Calculated properties

crystal	space group	theory	remark	net magnetic moment [μB per formula unit]
Ba7Sr8BiO2(O2)15	P1	r²SCAN	the magnetic order is undecided	1.00
rubidium sodium plutonium fluoride RbNaPuF$_6$	P-31c, No. 163	r²SCAN	-	4.00
rubidium oxide Rb$_2$O	P-3m1, No. 164	r2SCAN+rVV10	-	0.00
Ba$_2$Ag$_2$CoO$_2$Se$_2$	I4/mmm, No. 139	r²SCAN	doubtful: it relaxed to a cell whose proportions differ from the given one's by over 8%; other calculations of this phase find no net moment	2.94